First-principles data

HSE06+SOC run on Y₃Si₆N₁₁ [P4bm, no. 100], conduction-band electrons finished: Seebeck coefficient α for a doping density of 1e+18/cm³ at 600 K = -724 μV/K, Seebeck coefficient α for a doping density of 1e+19/cm³ at 600 K = -526 μV/K, Seebeck coefficient α for a doping density of 1e+20/cm³ at 600 K = -328 μV/K, Seebeck coefficient α for a doping density of 1e+21/cm³ at 600 K = -133 μV/K
r2SCAN+SOC run on ordered MgTe₀.₂₅Se₀.₇₅ [R3m, no. 160], conduction-band electrons finished: Seebeck coefficient α for a doping density of 1e+18/cm³ at 600 K = -390 μV/K, Seebeck coefficient α for a doping density of 1e+19/cm³ at 600 K = -201 μV/K, Seebeck coefficient α for a doping density of 1e+20/cm³ at 600 K = -67 μV/K
r2SCAN+SOC run on bismuth zinc titanate (Bi₂ZnTiO₆) [Cm, no. 8], conduction-band electrons finished: Seebeck coefficient α for a doping density of 1e+18/cm³ at 600 K = -497 μV/K, Seebeck coefficient α for a doping density of 1e+19/cm³ at 600 K = -301 μV/K, Seebeck coefficient α for a doping density of 1e+20/cm³ at 600 K = -124 μV/K, Seebeck coefficient α for a doping density of 1e+21/cm³ at 600 K = -81 μV/K
r2SCAN+SOC run on ordered Mg₀.₅Zn₀.₅S [R3m, no. 160], conduction-band electrons finished: Seebeck coefficient α for a doping density of 1e+18/cm³ at 600 K = -395 μV/K, Seebeck coefficient α for a doping density of 1e+19/cm³ at 600 K = -206 μV/K, Seebeck coefficient α for a doping density of 1e+20/cm³ at 600 K = -68 μV/K
HSE06+SOC run on GaNb3O9 [Pmc21], holes finished: Seebeck coefficient α for a doping density of 1e+18/cm³ at 600 K = 753 μV/K, Seebeck coefficient α for a doping density of 1e+19/cm³ at 600 K = 554 μV/K, Seebeck coefficient α for a doping density of 1e+20/cm³ at 600 K = 356 μV/K, Seebeck coefficient α for a doping density of 1e+21/cm³ at 600 K = 161 μV/K
HSE06+SOC run on coesite (silica), conduction-band electrons finished: Seebeck coefficient α for a doping density of 1e+18/cm³ at 600 K = -486 μV/K, Seebeck coefficient α for a doping density of 1e+19/cm³ at 600 K = -291 μV/K, Seebeck coefficient α for a doping density of 1e+20/cm³ at 600 K = -119 μV/K
HSE06+SOC run on Zr3Al4C6 [R-3m], electrons finished: Seebeck coefficient α for a doping density of 1e+18/cm³ at 600 K = -1 μV/K, Seebeck coefficient α for a doping density of 1e+19/cm³ at 600 K = -1 μV/K, Seebeck coefficient α for a doping density of 1e+20/cm³ at 600 K = -2 μV/K, Seebeck coefficient α for a doping density of 1e+21/cm³ at 600 K = -3 μV/K
r2SCAN+SOC run on ordered HgTe₀.₂₅S₀.₇₅ [Pmn2₁, no. 31], mobile holes (h⁺) (remark: The undoped crystal's own electrons and holes change the coefficient by 10 μV/K or more up to 10¹⁹ per cm³ at 300 K, up to 10²⁰ at 600 K and up to 10²⁰ at 900 K, and the second set's often at heavier doping and lower temperature too. Those values, of which some even have their sign reversed, hang on the gap, and on giving electrons and holes the same relaxation time. r2SCAN usually makes a gap too narrow) finished: Seebeck coefficient α for a doping density of 1e+18/cm³ at 600 K = -67 μV/K, Seebeck coefficient α for a doping density of 1e+19/cm³ at 600 K = -16 μV/K, Seebeck coefficient α for a doping density of 1e+20/cm³ at 600 K = 189 μV/K, Seebeck coefficient α for a doping density of 1e+21/cm³ at 600 K = 91 μV/K